Calculated properties

PdB4 [R-3m] by DFT-PBEsol → volume of the conventional unit cell (hexagonal axes, Z = 3) 121.5 Å³
NbO2 (niobium dioxide) [P4_2/mnm, no. 136] by DFT (r2SCAN) → volume of the conventional unit cell (18 atoms) 213.1 Å³
TiFeNi6 [P4/mmm] by DFT (r2SCAN) → volume of the conventional unit cell 89.04 Å³, number of atoms in the cell 8
InPt2Pu2 [P4/mbm, no. 127] by DFT-PBEsol (remark: not the ground state) → volume of the conventional unit cell 215.1 Å³, number of atoms in the cell 10